Simulation summary

Cd2HgTe2S (Cmc2_1) | r²SCAN+rVV10 | ΔH_f -0.4 eV atom⁻¹
ReGd2C2 (Pnma) | r²SCAN | ΔH_f -0.5 eV atom⁻¹
FeRaBr4 (I4_122) | r²SCAN+U+rVV10 | ΔH_f -1.6 eV atom⁻¹
BiAgCd (P6_3mc) | PET-OMAD-S (machine-learned potential) | ΔH_f 0.1 eV atom⁻¹
Mo2SnO7 (P2_1/c) | r²SCAN+rVV10 | ΔH_f -2.1 eV atom⁻¹
SnAuBa (P6_3/mmc) | r²SCAN+SOC | ΔH_f -0.8 eV atom⁻¹
Ni5Pt2Mn (Cmmm) | SCAN (remark: doubtful: it includes the strain energy of another functional's geometry) | ΔH_f -0.3 eV atom⁻¹
Fe6O5F7 (C2) | r²SCAN+U | ΔH_f -2.2 eV atom⁻¹